CuPt2Ti (#123) | r²SCAN | volume of the conventional unit cell (Z = 1): 57.36 Å³ | volume per atom: 14.34 Å³
Zn2RhSc3 (#65) | r²SCAN | unit cell volume: 213.5 Å³ | number of formula units Z: 2 | volume per atom: 17.79 Å³
ZrSnTe4 (Imm2) | optPBE-vdW | unit cell volume (Z = 2): 382.7 Å³
Ir5Y (#191) | MACE-MPA-0 (machine-learned potential) | unit cell volume: 105.4 Å³ | number of formula units Z: 1
RuCr3Ta2 (#166) | PET-OMat-S (machine-learned potential) | unit-cell volume (hexagonal axes, 18 atoms): 256.5 Å³
LuCsCl2Br2 (#160) | r²SCAN | volume of the unit cell (hexagonal axes): 606.0 Å³ | number of atoms in the cell: 18 | volume per atom: 33.67 Å³
MgCd2HgSe4 (P3m1) | r2SCAN+D3(BJ) | cell volume V (8 atoms): 223.5 Å³
MgCd4Zn3Te8 (P3m1) | PBEsol | unit cell volume: 507.7 Å³ | number of atoms in the cell: 16